Calculated properties

crystal & symmetry & method & result \\
\hline
(H3O)2GeF6·2H2O & P21/c & r2SCAN+rVV10 & electric field gradient V_zz at Ge -4.00 ×10²¹ V/m²; (V_xx − V_yy)/V_zz at the Ge site 0.48; magnitude of C_Q(Ge) 19.0 MHz; frequency of the uppermost Ge NQR line 3.10 MHz \\
delafossite PrCuO2 & - & r²SCAN & electric field gradient V_zz at Cu -9.33 ×10²¹ V/m²; (V_xx − V_yy)/V_zz at the Cu site 0.00; magnitude of C_Q(Cu) 49.6 MHz; frequency of the uppermost Cu NQR line 24.8 MHz; electric field gradient V_zz at O 4.91 ×10²¹ V/m²; (V_xx − V_yy)/V_zz at the O site 0.00 \\
NiSeS & P3m1 & r2SCAN+rVV10 & electric field gradient V_zz at S 2.08 ×10²¹ V/m²; (V_xx − V_yy)/V_zz at the S site 0.00; magnitude of C_Q(S) 3.50 MHz; frequency of the uppermost S NQR line 1.75 MHz \\
Cs3AgF6 & I4/mmm & r²SCAN & electric field gradient V_zz at Ag -26.0 ×10²¹ V/m²; (V_xx − V_yy)/V_zz at the Ag site 0.00 \\
TlLu(CO3)2 & C2/c & r²SCAN & electric field gradient V_zz at Tl 6.43 ×10²¹ V/m²; (V_xx − V_yy)/V_zz at the Tl site 0.02; electric field gradient V_zz at Lu -3.79 ×10²¹ V/m²; (V_xx − V_yy)/V_zz at the Lu site 0.54; magnitude of C_Q(Lu) 320 MHz; frequency of the uppermost Lu NQR line 66.4 MHz \\
Ba8RhAu2 & C2/m & r2SCAN+rVV10 & electric field gradient V_zz at Rh 3.98 ×10²¹ V/m²; (V_xx − V_yy)/V_zz at the Rh site 0.82 \\
Ba2Au3Bi & Fmmm & r²SCAN & electric field gradient V_zz at Bi -51.7 ×10²¹ V/m²; (V_xx − V_yy)/V_zz at the Bi site 0.03; magnitude of C_Q(Bi) 528 MHz; frequency of the uppermost Bi NQR line 88.0 MHz \\
Zr3PtO & Cmcm & r²SCAN & electric field gradient V_zz at O -1.14 ×10²¹ V/m²; (V_xx − V_yy)/V_zz at the O site 0.15; magnitude of C_Q(O) 0.703 MHz; frequency of the uppermost O NQR line 0.210 MHz \\
SrMoAsO6 & P312 & r2SCAN+U & electric field gradient V_zz at Sr -2.47 ×10²¹ V/m²; (V_xx − V_yy)/V_zz at the Sr site 0.00; magnitude of C_Q(Sr) 18.2 MHz; frequency of the uppermost Sr NQR line 3.04 MHz; electric field gradient V_zz at Mo -12.9 ×10²¹ V/m²; (V_xx − V_yy)/V_zz at the Mo site 0.06 \\
BaCaVO(PO4)2 & P21/c & r2SCAN+U & electric field gradient V_zz at Ba -10.2 ×10²¹ V/m²; (V_xx − V_yy)/V_zz at the Ba site 0.95; magnitude of C_Q(Ba) 58.2 MHz; frequency of the uppermost Ba NQR line 33.2 MHz; electric field gradient V_zz at Ca -1.73 ×10²¹ V/m²; (V_xx − V_yy)/V_zz at the Ca site 0.82 \\
CaAcPuO6 & P-31c & r2SCAN+U & electric field gradient V_zz at Ca 2.66 ×10²¹ V/m²; (V_xx − V_yy)/V_zz at the Ca site 0.00; magnitude of C_Q(Ca) 2.63 MHz; frequency of the uppermost Ca NQR line 0.563 MHz; electric field gradient V_zz at Ac 3.43 ×10²¹ V/m²; (V_xx − V_yy)/V_zz at the Ac site 0.00 \\
LaY2ScO & P4/mmm & r²SCAN & electric field gradient V_zz at Sc -2.50 ×10²¹ V/m²; (V_xx − V_yy)/V_zz at the Sc site 0.44; magnitude of C_Q(Sc) 13.3 MHz; frequency of the uppermost Sc NQR line 2.79 MHz; electric field gradient V_zz at O -0.85 ×10²¹ V/m²; (V_xx − V_yy)/V_zz at the O site 0.12 \\
Mg4ZnSe5 & R3m & r2SCAN+rVV10 & electric field gradient V_zz at Zn -0.77 ×10²¹ V/m²; (V_xx − V_yy)/V_zz at the Zn site 0.00; magnitude of C_Q(Zn) 2.28 MHz; frequency of the uppermost Zn NQR line 0.685 MHz \\
Sc2Mn3Ir & C2/m & r²SCAN & electric field gradient V_zz at Sc -1.14 ×10²¹ V/m²; (V_xx − V_yy)/V_zz at the Sc site 0.23; magnitude of C_Q(Sc) 6.06 MHz; frequency of the uppermost Sc NQR line 1.29 MHz \\
Rh2Si & Pnma & r²SCAN & electric field gradient V_zz at Si 2.01 ×10²¹ V/m²; (V_xx − V_yy)/V_zz at the Si site 0.41 \\
HfVAt6 & P-31m & r2SCAN+rVV10 & electric field gradient V_zz at Hf -4.84 ×10²¹ V/m²; (V_xx − V_yy)/V_zz at the Hf site 0.00; magnitude of C_Q(Hf) 394 MHz; frequency of the uppermost Hf NQR line 84.5 MHz; electric field gradient V_zz at V 0.32 ×10²¹ V/m²; (V_xx − V_yy)/V_zz at the V site 0.00 \\